DFT results

| Formula | Space group | Theory | Result |
|---|---|---|---|
| Nb$_2$MoPd | P4/mmm | r2SCAN meta-GGA | ρλ figure of merit along the worst transport axis 9.16 ×10⁻¹⁶ Ω m² |
| AgGaCl$_4$ | I$\bar{4}$ | HSEsol | calculated minimum direct band gap 4.867 eV |
| SrSc$_4$Te$_6$ | Cmcm | r2SCAN+rVV10 | ρλ figure of merit along the worst transport axis 240 ×10⁻¹⁶ Ω m² |
| Ca$_2$Pt$_3$Ge$_2$ | C2/m | r2SCAN meta-GGA | shear modulus 38.6 GPa; Young's modulus 102 GPa; Poisson ratio (ν) 0.32; crystal density 10 g/cc; hydrostatic bulk modulus 89.6 GPa; universal anisotropy index (5G_V/G$_R$ + K$_V$/K$_R$ − 6) 1.0 |
| Ti$_3$B$_3$N | Cmcm | r2SCAN meta-GGA | reflectance at 450 nm 50 %; reflectance at 550 nm 55 %; reflectance at 633 nm 54 %; reflectance at 650 nm 53 % |
| Nb$_3$Te$_2$ | I4/mmm | vdW-DF-cx | crystal density 8.08 g/cc; E$_{hull}$ (compound itself excluded from the hull) -2 meV atom⁻¹; electronic DOS g(E$_F$) 0.52 per eV per atom |
| YTaCo$_2$Sb$_2$ | Pmn2$_1$ | r2SCAN meta-GGA | m$_h$* (∥ c) 1.9 mₑ; m$_h$* along a 2.2 mₑ; hole effective mass along b 5.9 mₑ |
| Mo(110) on Zr-ended Zr2SnC(0001) (211 MAX structure) | - | r2SCAN+rVV10 | work of interfacial separation per unit area 4.39 J/m2; work of adhesion (capped at twice the metal surface energy) 4.39 J/m2; contact angle 72 °; equilibrium interface separation d$_{eq}$ 2.55 Å |